Computed values

With OFR2, we obtain for monoclinic Cr$_{3}$Se$_{2}$Te$_{2}$ (C2/m) (spins alternating (010) planes) (remark: doubtful: it includes the strain energy of another functional's geometry) an energy relative to the FM-initialized state of 39.49 meV per Cr atom.
Calculations on tetragonal Al$_{4}$Cr (I4/m) (spins alternating (001) planes) with hybrid DFT (HSE06) (remark: doubtful: it includes the strain energy of another functional's geometry) yield an energy relative to the FM-initialized state of -504.4 meV per Cr atom.